| formula | symmetry | theory | remark | formation energy [eV/atom] |
|---|---|---|---|---|
| cubic CsPbBr3 | - | r²SCAN+rVV10 | - | -1.46 |
| monoclinic In2PAs | Pm, monoclinic | MS2 | doubtful: it includes the strain energy of another functional's geometry | -0.24 |
| rhombohedral K2Mg(CO3)2 | R-3m, rhombohedral | hybrid DFT (HSE06) | - | -1.96 |
| Rb4Ga4Sn19 | P-43n | r²SCAN+rVV10 | - | -0.24 |
| orthorhombic CsSrPSe2S2 | Pnma, orthorhombic | r²SCAN+rVV10 | - | -1.30 |
| CaCd2TeO6 | P21/c | DFT (r2SCAN) | - | -1.75 |
| orthorhombic TaCrP | Pnma, orthorhombic | DFT (r2SCAN) | - | -0.69 |
| triclinic Sr3As11P3 | P1, triclinic | r²SCAN+rVV10 | - | -0.42 |
| hexagonal ZrRuSn | P-62m, hexagonal | DFT (r2SCAN) | - | -0.59 |
| hexagonal YCuSi | P-6m2, hexagonal | DFT (r2SCAN) | - | -0.72 |
| rhombohedral CaBiCl2 | R-3m, rhombohedral | r²SCAN+rVV10 | - | -2.04 |
| rhombohedral Rb2Hg(TeO3)2 | R-3m, rhombohedral | r²SCAN+rVV10 | - | -1.29 |